Calculated properties

Task: estimate the r2SCAN result for Ag2InGe [#216].
Answer: magnetic moment per atom 0.00 μB per atom

Task: estimate the r²SCAN+U result for K2TlNi3F12 [#166].
Answer: magnetic moment per atom 0.28 μB per atom

Task: estimate the LDA result for Sb4Te3 [#166].
Answer: magnetic moment per atom 0.00 μB per atom

Task: estimate the HSE06 result for Mn2NiMoO6 [#146] (remark: doubtful).
Answer: magnetic moment per atom 0.80 μB per atom

Q: What does r²SCAN+U give for Sr3Mn2ScO9 [#164]?
A: The magnetic moment per atom is 0.47 μB per atom.

Q: What does r2SCAN give for NiRuIr2 [#47]?
A: The magnetic moment per atom is 0.00 μB per atom.

Q: What does LDA give for MgTiAu2Si2 [#187] (at the lattice parameters of MgScAu2Si2)?
A: The magnetic moment per atom is 0.02 μB per atom.

Q: What does HSE06 give for Tl3InTiGeO10 [Pmc21]?
A: The magnetic moment per atom is 0.00 μB per atom.